CuHg2BSe2S2 (Pmn21) by PBEsol+D3(BJ) (remark: doubtful: it includes the strain energy of another functional's geometry) -> enthalpy of formation -0.22 eV/atom
pilsenite (Bi$_4$Te$_3$) (R$\bar{3}$m), (11$\bar{2}$0) slab, 9.0 Å film by DFT-PBEsol -> VBM depth below vacuum 4.18 eV
PaCl$_5$ (C2/c), holes in the valence band by HSE06 + SOC -> thermopower at 300 K for a doping level of 1e+18 cm⁻³ 596 μV K⁻¹, thermopower at 300 K for a doping level of 1e+19 cm⁻³ 399 μV K⁻¹, thermopower at 300 K for a doping level of 1e+20 cm⁻³ 210 μV K⁻¹
MgHgTe$_2$ (R3m), at 300 K by r2SCAN+rVV10 -> median phonon mean free path for heat conduction 17 nm, median phonon group velocity (heat-carrying modes) 1.5 km/s, median phonon scattering time for heat-carrying modes 9.6 ps